{"compound": "Ba2RuO5", "space_group": "I4mm", "method": "r2SCAN", "VB1–VB2 splitting [eV]": 1.48}
{"compound": "TiNb3O6", "space_group": "R-3", "system": "N on O's site, site 18f at 0.03 0.21 0.67, in the growth that favours it most", "method": "r2SCAN with HSE06 band edges", "formation energy ΔE_f with the Fermi level at the center of the bandgap [eV]": 0.87}